Computed values

Within r2SCAN, LaSi deposited on Si(001), with interfacial Mo is found to have a specific interfacial energy of 0.52 J m⁻².
ZrOs$_2$ deposited on GaSb(110) was studied in r2SCAN, where its specific interfacial energy equals 0.73 J m⁻².
Within r2SCAN, Pt$_2$Si deposited on Si(111), with interfacial Ga is found to have a specific interfacial energy of 0.49 J m⁻².
Hf2Si on AlN(0001) was studied in r2SCAN, where its specific interfacial energy equals 2.06 J m⁻².